DFT results

CuHf4S8 (space group F-43m)
functional: r²SCAN
remark: metallic, and in good metals electrons carry most of the heat
bulk over shear modulus: 1.99
longitudinal sound speed: 4.34 km/s
transverse sound speed: 2.38 km/s
mean sound speed: 2.65 km/s
Debye temperature: 285 K
minimum lattice thermal conductivity: 0.66 W/(m K)

Cs2CuAmCl6 (space group Fm-3m)
functional: r2SCAN+rVV10
mean Bader charge (Cs): 0.87 e
mean Bader charge (Cu): 0.83 e
mean Bader charge (Am): 1.86 e
mean Bader charge (Cl): -0.74 e

B1 cesium chloride
functional: r2SCAN+rVV10
isochoric specific heat at 298 K: 0.292 J/(g K)

Bi10Te3 (space group R-3m)
functional: r2SCAN+rVV10
shear modulus: 18.6 GPa
Young's modulus: 47.2 GPa
Poisson ratio: 0.27
density: 8.94 g/cm³
hydrostatic bulk modulus: 31.2 GPa
universal anisotropy index: 2.4

Ta3Ir6Cu2Au (space group Immm)
functional: MACE-MPA-0 (machine-learned potential)
shear modulus (Hill average): 108.5 GPa
Young's modulus (Hill average): 287.1 GPa
highest zone-centre vibration of the computed cell: 185.9 cm⁻¹
energy of mixing from TaIr2Cu and TaIr2Au in the I4/mmm structure: -1.634 meV/atom
Poisson's ratio (Hill average): 0.324
longitudinal speed of sound in a polycrystal: 4.724 km/s

Co4InS8 (space group F-43m)
functional: r²SCAN
unscreened plasma energy of free electrons: 1.07 eV
lowest plasmon: 20.29 eV
sunlight absorbed by an opaque piece: 63 %
daylight through a 10 nm film: 36 %
mean interband ε2 from 800 to 2500 nm: 7.5

Rb2LiNiF6 (space group I4/mmm)
functional: r2SCAN+U
distance to the next valence band of its spin: 0.79 eV
distance to the valence top of the other spin: 0.73 eV

RuPt2NiAl4 (space group I4/mmm), neutral Ru-on-Ni antisite, 32-atom cell, from the pure elements
functional: r2SCAN+rVV10
defect formation energy: -0.7 eV